First-principles data

At the r2SCAN meta-GGA level, cubic O6Pb2TeZn (Fm-3m, cubic) shows a volume of the conventional unit cell (Z = 4) of 512.8 Å³.

According to PET-OMat-S (machine-learned potential), Cu2CoSnS4 (C2) has a volume of the unit cell (16 atoms) of 316.2 Å³ and a volume per atom of 19.76 Å³.

At the r2SCAN+rVV10 level, triclinic Be2F6NaRb (P1, triclinic) shows a conventional cell volume of 137.3 Å³ and a number of atoms in the cell of 10.

According to r2SCAN+rVV10, rhombohedral AuGaK2 (R3m, rhombohedral) has a unit cell volume (hexagonal axes, 12 atoms) of 461.5 Å³ and a volume per atom of 38.46 Å³.

According to SevenNet-l3i5 (machine-learned potential), tetragonal Ag3Ni2 (I4/mmm, tetragonal) has a unit-cell volume of 152.3 Å³, a number of atoms in the cell of 10 and a volume per atom of 15.23 Å³.

According to r2SCAN meta-GGA, monoclinic CuPdZn4 (C2/m, monoclinic) has a cell volume V (12 atoms) of 161.7 Å³ and a volume per atom of 13.48 Å³.

At the r2SCAN+D3(BJ)-ATM level, cubic PoSr (Fm-3m, cubic) shows a volume of the conventional unit cell (8 atoms) of 317.0 Å³.

According to PBE+D3, monoclinic B3Ba6BiS12 (P21/c, monoclinic) has a volume of the unit cell (88 atoms) of 2193 Å³.

According to rev-vdW-DF2, orthorhombic Ge2SSe3 (Pmn21, orthorhombic) has a conventional cell volume of 269.5 Å³ and a number of formula units Z of 2.

At the EAM (force field) level, Nb shows a unit-cell volume of 36.20 Å³, a number of atoms in the cell of 2 and a volume per atom of 18.10 Å³.

At the r2SCAN meta-GGA level, Ba2AcNbO6 (Imm2) shows a unit cell volume (20 atoms) of 345.6 Å³.

According to r2SCAN+D3(BJ), trigonal S5SnTeV2 (P3m1, trigonal) has a unit cell volume (9 atoms) of 182.7 Å³.

According to DFT (PBEsol), trigonal Be6CuMn2 (P-3m1, trigonal) has a conventional cell volume of 154.6 Å³ and a number of atoms in the cell of 18.

At the DFT (PBEsol) level, orthorhombic AlCuS2 (Pmn21, orthorhombic) shows a cell volume V (8 atoms) of 145.5 Å³.

At the SCAN level, rhombohedral CuGeNS (R3m, rhombohedral) shows a unit cell volume (hexagonal axes) of 241.0 Å³ and a number of formula units Z of 3.

At the optB86b-vdW level, hexagonal NTa (P63/mmc, hexagonal) shows a unit-cell volume of 43.20 Å³ and a number of formula units Z of 2.